Calculated properties

Compound & Space group & System & Theory & Calculated E_gap [eV] \\
\hline
C10H10Br4 & P21/c & at 4 GPa & GAM & 2.60 \\